formula, symmetry, case, theory, remark, electron band mass [mₑ]
BaGaSb3, "Cc, #9", -, r2SCAN+rVV10, -, 0.42
BaLaS2Cl, "P4/nmm, #129", -, DFT (r2SCAN), doubtful: the gap is so narrow that the bands may be inverted, 0.54
Pb2SeBr2, "R-3m, #166", -, r2SCAN+rVV10, -, 0.31
SrPdF4, I4/mcm, -, DFT (r2SCAN), -, 2.20
YOF, "Pbca, #61", -, DFT (r2SCAN), -, 2.20
Sr3Lu2Ag2O5Se2, "I4/mmm, #139", -, r2SCAN+D3(BJ), -, 0.33
CsGeSbCl6, "P312, #149", -, TASK, -, 1.37
Mn2IBrCl2, R3m, -, r2SCAN+U+rVV10, -, 1.80
Ho3AuO6, P-1, -, DFT (r2SCAN), -, 2.10
KCuAlF6, "Pnma, #62", -, DFT (r2SCAN), -, 16.00
Ba3AlS4Br, "Pnma, #62", -, r2SCAN+rVV10, -, 0.79
HfZrO4, "P-1, #2", -, DFT (r2SCAN), -, 1.70
Zn2ScPN4, I-4, -, optB88-vdW, -, 0.51
NbRhSn, F-43m, -, DFT (r2SCAN), -, 0.26
Ca2C4N4SeS3, "P1, #1", -, BLYP, doubtful, 1.56
LiSn2Cl5, "P1, #1", under biaxial strain of +2% in the (001) plane, DFT-PBEsol, -, 0.78